DFT results

Zr2ZnSi2 (space group C2/c) by r2SCAN => unit-cell volume (Z = 4) 335.3 Å³, volume per atom 16.77 Å³
Nb3Ge (space group P4/mmm) by r2SCAN => unit cell volume 281.1 Å³, number of atoms in the cell 16, volume per atom 17.57 Å³
orthorhombic gadolinium scandium oxide by HISS => unit cell volume 248.3 Å³, number of formula units Z 4
rock-salt calcium monosulfide by SCAN => unit cell volume 183.5 Å³, number of atoms in the cell 8, volume per atom 22.94 Å³